Computed values

[r2SCAN] cubic BAs (F-43m, #216), As–C complex (As(B)–C(As)) (remark: As_B–C_As(+1) can rearrange into a lower defect; As_B–C_As can rearrange into a lower defect): lowest total energy found for defects 3.97 Å apart minus that of the nearest pair in the +1 charge state = 1.10 eV
[r2SCAN] rutile TiO2 (P42/mnm), Ga on Ti's site next to a vacancy of O (remark: sensitive to the host's soft mode): lowest total energy found for defects 3.49 Å apart minus that of the nearest pair in the +1 charge state = 0.28 eV, lowest total energy found for defects 3.56 Å apart minus that of the nearest pair in the +1 charge state = 0.26 eV, lowest total energy found for defects 4.08 Å apart minus that of the nearest pair in the +1 charge state = 0.37 eV, lowest total energy found for defects 4.52 Å apart minus that of the nearest pair in the +1 charge state = 0.23 eV, lowest total energy found for defects 4.57 Å apart minus that of the nearest pair in the +1 charge state = 0.29 eV